DFT results

Cu$_{2}$La$_{3}$Sn$_{4}$ (C2/m) by PBEsol (remark: without LO-TO splitting) -> highest Γ-point phonon frequency 234 cm⁻¹